Simulation summary

GGA-PBEsol run on K2MoO3S (C2/m), V_{S}^×, pure-element reservoirs, 28-atom supercell finished: formation energy = 3.09 eV
GGA-PBEsol run on MnPtPd2 (P4/mmm), V_{Pt}^×, pure-element reservoirs, 32-atom supercell finished: formation energy = 2.01 eV
r²SCAN run on Cs4BeP2 (R-3m), V_{Cs}^× (16-fold site), pure-element reservoirs, 28-atom supercell finished: formation energy = 1.72 eV
HSE run on Ca5MnP4 (Cm), Mn_{Ca}^× (site 3 of 5), pure-element reservoirs, 30-atom supercell (remark: not the ground state; doubtful: it includes the strain energy of another functional's geometry) finished: formation energy = 2.05 eV
HSE run on PtSe2Br2, Se_{Br}^× in a sheet, pure-element reservoirs, 20-atom supercell finished: formation energy = 1.38 eV
PET-OMat-S (machine-learned potential) run on CaMgCu (Pbcm), Ar_{i}^×, pure-element reservoirs, 24-atom supercell finished: formation energy = 1.83 eV
r²SCAN run on Sc2Rh6B (Fm-3m), Rh_{Sc}^×, pure-element reservoirs, 36-atom supercell (remark: doubtful) finished: formation energy = 3.77 eV
r2SCAN+D3(BJ) run on Ba3Al2Sn3 (P21/m), neutral Sn vacancy (3-fold site), 32-atom cell, from the pure elements (remark: doubtful: it includes the strain energy of another functional's geometry) finished: formation energy = 1.83 eV
GGA-PBEsol run on CsRbSn2O3 (R-3m), V_{Sn}^×, pure-element reservoirs, 28-atom supercell (remark: doubtful) finished: formation energy = 4.13 eV
PET-MAD-S 1.6 (machine-learned potential) run on HfZr3Sn2N2 (P3m1), V_{N}^× (next to 3 Hf and 3 Zr), pure-element reservoirs, 32-atom supercell finished: formation energy = 4.20 eV
r2SCAN+SOC run on Pb7SnSe8 (P-1), Sn_{Se}^× (site 4 of 4), pure-element reservoirs, 32-atom supercell (remark: doubtful: it includes the strain energy of another functional's geometry) finished: formation energy = 2.41 eV
r2SCAN+D3(BJ) run on Hf3Ta2S3Se7 (P3m1), V_{Ta}^× (site 2 of 2), pure-element reservoirs, 45-atom supercell (remark: doubtful) finished: formation energy = 3.59 eV
BEEF-vdW run on Sr2Zn4GeSi3 (P-4m2), O_{i}^×, pure-element reservoirs, 30-atom supercell (remark: doubtful: it includes the strain energy of another functional's geometry) finished: formation energy = -2.97 eV
HSE run on Hf9TiIn2 (P4/mmm), neutral In interstitial, 24-atom cell, from the pure elements (remark: doubtful: it includes the strain energy of another functional's geometry) finished: formation energy = 2.97 eV
SCAN+rVV10 run on Na2CdSnBr6 (R3), Br_{i}^×, pure-element reservoirs, 30-atom supercell (remark: doubtful: it includes the strain energy of another functional's geometry) finished: formation energy = 0.17 eV
TM run on LaHfP2 (R-3m), B_{i}^×, pure-element reservoirs, 28-atom supercell (remark: doubtful: it includes the strain energy of another functional's geometry) finished: formation energy = 1.49 eV
vdW-DF-cx run on SrCaNI (P-6m2), V_{N}^×, pure-element reservoirs, 32-atom supercell (remark: doubtful: it includes the strain energy of another functional's geometry) finished: formation energy = 4.05 eV
PBEsol+D3(BJ) run on GaAl3P3As (Cm), neutral Cu interstitial, 32-atom cell, from the pure elements (remark: doubtful: it includes the strain energy of another functional's geometry) finished: formation energy = 1.67 eV
r²SCAN run on Nb4GaC3 (P6_3/mmc), V_{Ga}^×, μ_Ga at the Ga-rich limit finished: formation energy = 1.91 eV
r2SCAN+SOC run on Ba8Rh3Ag (R-3m), V_{Ba}^× (next to 1 Ag and 2 Rh), pure-element reservoirs, 24-atom supercell (remark: doubtful: it includes the strain energy of another functional's geometry) finished: formation energy = 1.38 eV
r²SCAN run on Sc2(CN2)3 (R-3c), V_{N}^×, μ_N at the N-rich limit finished: formation energy = 3.38 eV
GGA-PBEsol run on BaAu2AlSn (P4/nmm), neutral Sn-on-Au antisite (9-fold site), 30-atom cell, from the pure elements (remark: doubtful: a label or description may not fit the structure that was computed) finished: formation energy = 0.67 eV
r2SCAN+rVV10 run on BaYAgS2Se (Cmcm), V_{Se}^×, pure-element reservoirs, 36-atom supercell finished: formation energy = 2.62 eV
r²SCAN run on SrRu2O8 (R-3), V_{O}^×, at (0.06, 0.26, 0.61), Wyckoff 18f, μ_O at the O-rich limit finished: formation energy = 0.91 eV